Calculated properties

crystal  space group  system  functional  remark  result
YNiSb1−xBix (x = 0.514)  F-43m  disordered solid solution  r2SCAN meta-GGA  -  volume 21.8 Å³/atom
Ce2BiON  I-4m2  -  HSE06 hybrid DFT  -  sizes of the largest moments within atomic spheres (Ce) 0.57 μB
Rb4SiTe4  P42/nmc  -  r2SCAN+rVV10 shifted to the HSE06 gap  -  refractive index at 589 nm (across c) 2.25; refractive index at 589 nm (along c) 2.21
monoclinic Bi(NO3)(SeO3)  C2/c  -  r2SCAN+rVV10  -  electrons per atom (filled shells, Se 4p) 2.1; band centre from the valence band top (filled shells, Se 4p) -4.73 eV; electrons per atom (filled shells, O 2p) 4.7; band centre from the valence band top (filled shells, O 2p) -2.99 eV
orthorhombic Ca6Ag5Sn  Immm  -  r2SCAN meta-GGA  -  volume 25.6 Å³/atom
MnCo8  I4/mmm  -  r2SCAN meta-GGA  -  nearest neighbours (Co–Co) 2.40 Å; nearest neighbours (Mn–Co) 2.55 Å
orthorhombic Sr2Ga2F10·H2O  Cmce  -  r2SCAN meta-GGA  -  mean Bader basin volume (Sr) 16.2 Å³; mean Bader basin volume (Ga) 6.6 Å³; mean Bader basin volume (O) 15.5 Å³; mean Bader basin volume (H) 1.4 Å³; mean Bader basin volume (F) 14.0 Å³
interface between a-Sr0.6P0.4O1.6 and GaN  -  -  r2SCAN meta-GGA  a learned potential made the glass  insulator density 3.59 g/cm³; insulator's optical permittivity 2.54
tetragonal FeCrN2  I-42d  -  r2SCAN meta-GGA  -  colour CIELAB (L*) 70; colour CIELAB (a*) -1; colour CIELAB (b*) 1; colour CIELAB (C*) 1
rhombohedral SrThN2  R-3m  -  r2SCAN meta-GGA  -  formation energy -1.53 eV/atom
trigonal Sm2O2(CN2)  P-3m1  -  r2SCAN meta-GGA  4f levels left out  energy above hull 0.0 meV/atom; density 5.90 g/cm³
C18H20CuN4O6  P-1  -  r2SCAN+rVV10  -  elastic constant (C11) 34.2 GPa; elastic constant (C12) 12.0 GPa; elastic constant (C13) 20.5 GPa; elastic constant (C22) 10.8 GPa; elastic constant (C23) 12.5 GPa; elastic constant (C33) 33.4 GPa